Simulation summary

MgHg2Te3 [Cc, No. 9], temperature: 300, mass of: Hg, mass: 24.3; Boltzmann equation in r²SCAN+rVV10, with Hg's mass set to 24.3; mean width of the phonons, as a share of their frequency, at 300 K by the Boltzmann equation in r2SCAN, with one element's mass changed: 9.46 %
cubic ytterbium difluoride, temperature: 300, mass of: Yb, mass: 152.0; Boltzmann equation in r²SCAN, with Yb's mass set to 152; mean width of the phonons, as a share of their frequency, at 300 K by the Boltzmann equation in r2SCAN, with one element's mass changed: 4.86 %; share of the lattice thermal conductivity that is tunnelling between modes at 300 K by the Boltzmann equation in r2SCAN, with one element's mass changed: 5.50 %; share of the heat-carrying phonons' scattering that is by four-phonon collisions at 300 K by the Boltzmann equation in r2SCAN, with one element's mass changed: 8.3 %; free path beyond which half of the heat is carried at 300 K by the Boltzmann equation in r2SCAN, with one element's mass changed: 11.7 nm